First-principles data

According to r²SCAN shifted to the HSE06 gap, Na2C2O4N8·3H2O (space group C2) has an onset of direct absorption at 1 per μm of 2.95 eV, a calculated onset above band gap of 0.04 eV, a direct absorption at 589 nm of 0.00 per μm and an efficiency of an ideal solar cell 0.5 μm thick by direct absorption of 3.8 %. At the r²SCAN shifted to the HSE06 gap level, InAl2N3 (indium aluminum nitride) (space group Cmc2_1) shows an onset of direct absorption at 1 per μm of 3.56 eV, a calculated onset above band gap of 0.05 eV, an onset of direct absorption at 10 per μm of 4.30 eV, a direct absorption at 589 nm of 0.00 per μm and an efficiency of an ideal solar cell 0.5 μm thick by direct absorption of 1.1 %.